## Sn₂PtTe₆ (#164)
r2SCAN+rVV10 results
remark: doubtful: two programs disagree under rev-vdW-DF2
c-axis length: 18.23 Å

## Sb₂O₅ (#43), +2% biaxial strain in the (001) plane
r2SCAN results
remark: doubtful: two programs disagree under PBEsol
c-axis length: 4.704 Å
calculated density: 5.330 g/cc
minimum first-shell distance around Sb: 1.911 Å
maximum first-shell Sb–neighbour separation r_max: 1.982 Å
ε_⊥ (normal to the (001) plane): -4.152 %
experiment: unstrained Sb2O5 (C2/c): density 6.7 g/cm³

## CrN (I4/m)
r2SCAN results
remark: doubtful
c-axis length: 3.105 Å

## BaSr2Ti3O9 (P4/mmm), -0.5% biaxial strain in the (100) plane
r2SCAN results
c-axis length: 11.77 Å
calculated density: 5.460 g/cc
mean NN distance: 2.117 Å
minimum first-shell distance around Sr: 2.737 Å
maximum first-shell Sr–neighbour separation r_max: 2.785 Å
ε_⊥ (normal to the (100) plane): 0.332 %

## Ni₃P₂ (#115), +1% uniaxial strain along [100]
r2SCAN results
c-axis length: 5.770 Å
calculated density: 6.547 g/cc
mean NN distance: 2.192 Å
minimum first-shell distance around P: 2.186 Å
maximum first-shell P–neighbour separation r_max: 2.371 Å
average lateral strain: -0.375 %

## SnNS3 (R-3), -1.2% uniaxial strain along [11-20]
r2SCAN+rVV10 results
c-axis length: 21.68 Å
calculated density: 3.805 g/cc
mean NN distance: 1.894 Å
minimum first-shell distance around N: 1.689 Å
maximum first-shell N–neighbour separation r_max: 1.697 Å
average lateral strain: 0.593 %

## Zr₂Ir₃Cd₂ (#166), -1.2% uniaxial strain along [1-100]
r2SCAN results
c-axis length: 21.80 Å
calculated density: 12.41 g/cc
mean NN distance: 2.731 Å
minimum first-shell distance around Ir: 2.677 Å
maximum first-shell Ir–neighbour separation r_max: 3.102 Å
average lateral strain: 0.423 %

## Ga₂Al (#12)
PBEsol results
remark: doubtful
c-axis length: 7.320 Å
mean NN distance: 2.670 Å